Computed values

compound	space group	system	method	remark	electronic specific heat coefficient C_el/T [mJ/(mol K²)]
hexagonal Al₃PtCo₂Zr₃	P6̄2m, hexagonal	(101̄0) surface plane, 6.0 Å film	PBEsol+DMFT	-	26.307
trigonal Ga₂Fe₃Nb	P3̄m1, trigonal	-	PBEsol+DMFT	-	26.058
tetragonal Ni₂Ag₄Ti₂B	I4/mmm, tetragonal	-	PBEsol+DMFT	-	64.233
Heusler GaPd₂Sc	-	-	PBEsol+DMFT	-	4.424
L12 Pd₃V	-	+2.4% biaxial strain in the (111) plane	PBEsol+DMFT	not the ground state	77.88
IrRhIn2	P4/mmm	-	PBEsol+DMFT	-	4.332
paramontroseite VO₂	-	-	PBEsol+DMFT	-	27.159
trigonal NbTa₂Hf₉O₃	P3̄m1, trigonal	-2.25% uniaxial strain along [0001]	PBEsol+DMFT	-	21.03
CuPdAu7	P312	-	PBEsol+DMFT	-	6.543
trigonal CrWSi₂C₄	P3m1, trigonal	-	PBEsol+DMFT	-	21.864
rhombohedral Mn₃CrHf₂	R3̄m, rhombohedral	-	PBEsol+DMFT	-	35.586
cubic NiCo₃	Pm3̄m, cubic	at 6 GPa	PBEsol+DMFT	-	72.60
orthorhombic Al₂NiCuCo₄	Cmmm, orthorhombic	-	PBEsol+DMFT	-	78.360
Sc2FePd	P4/mmm	-	PBEsol+DMFT	-	3.548
rhombohedral NiFe₃Si₄	R3, rhombohedral	-	PBEsol+DMFT	-	35.072
MoNi7	Fm-3m	-	PBEsol+DMFT	-	29.640